Computed values

When FeOF (iron oxyfluoride) (P-6m2, #187) is calculated with r2SCAN+U, the total spin moment per formula unit is 0.00 μB.